DFT (PBEsol) gives MnTe (I4/m) a unit cell volume (16 atoms) of 332.7 Å³.

MEAM (force field) predicts that L12 Ni3Pd (Pm-3m) has a unit cell volume of 48.41 Å³ and a number of formula units Z of 1.

DFT (PBE) gives TaSiC2 (P63mc) a volume of the conventional unit cell (Z = 2) of 99.59 Å³.

r2SCAN0 predicts that NaAlF4 (sodium tetrafluoroaluminate) (Cmcm) has a conventional cell volume (Z = 4) of 278.2 Å³.

r2SCAN meta-GGA predicts that Mn3As2 (C2/m) (remark: doubtful) has a conventional cell volume of 335.2 Å³ and a number of atoms in the cell of 20.

DFT (PBE) gives cubic strontium molybdate(IV) a cell volume (5 atoms) of 63.77 Å³.

r2SCAN meta-GGA gives Cs2Ag2PtTe3 (P21/m) a unit cell volume of 530.4 Å³, a number of atoms in the cell of 16 and a volume per atom of 33.15 Å³.

r2SCAN+rVV10 predicts that Cu13Ti5Te11Se5 (P1) has a volume of the conventional unit cell of 795.9 Å³ and a number of atoms in the cell of 34.

rVV10 predicts that Zr3S5Se (Cm) has a conventional cell volume (18 atoms) of 425.3 Å³ and a volume per atom of 23.63 Å³.

rev-vdW-DF2 predicts that ErAu2 (I4/mmm) has a unit cell volume (Z = 2) of 121.3 Å³.

r2SCAN meta-GGA gives Au2In2SeF6 (Fd-3m) a cell volume V (Z = 8) of 1460 Å³ and a volume per atom of 16.59 Å³.

PET-OMat-S (machine-learned potential) gives Cr4Zn2CAs (P-3m1) a unit-cell volume of 98.40 Å³ and a number of formula units Z of 1.

EAM (force field) gives AgCuAl2 (P2/m) (remark: doubtful: it relaxed to a cell whose proportions differ from the given one's by over 8%) a unit cell volume of 62.42 Å³ and a number of atoms in the cell of 4.

r2SCAN+rVV10 gives NaCaTaS4 (Pnma) a unit-cell volume of 733.3 Å³ and a number of atoms in the cell of 28.

r2SCAN meta-GGA gives BaCu2SnSeS3 (Ama2) a unit-cell volume of 781.4 Å³, a number of formula units Z of 4 and a volume per atom of 24.42 Å³.

r2SCAN meta-GGA predicts that NiIr2Ga3 (P4/mmm) has a volume of the unit cell of 79.38 Å³ and a number of formula units Z of 1.

DFT (PBEsol) predicts that Pb4S3Se (P4/mmm) has a unit cell volume of 211.3 Å³ and a number of formula units Z of 1.

r2SCAN meta-GGA predicts that Ag3InSn2 (Cmcm) has a cell volume V (24 atoms) of 539.5 Å³ and a volume per atom of 22.48 Å³.

DFT (PBE) predicts that Ti3Mo3Al2C4 (P-3m1) has a unit cell volume (Z = 1) of 148.8 Å³.

r2SCAN meta-GGA predicts that MgBeGeO4 (I-4) has a unit cell volume (14 atoms) of 152.0 Å³.

r2SCAN meta-GGA gives Li2In3Si2Sb (Imm2) a unit cell volume of 382.1 Å³ and a number of formula units Z of 2.

DFT (PBEsol) gives Li2Pt2CuZn (P-6m2) a unit cell volume (Z = 1) of 78.54 Å³.

r2SCAN+D3(BJ)-ATM gives Al2TeS (C2/m) a cell volume of 428.6 Å³ and a number of formula units Z of 4.

DFT (PBEsol) gives ZnTlAlSeTe3 (P1) a cell volume (Z = 1) of 210.5 Å³.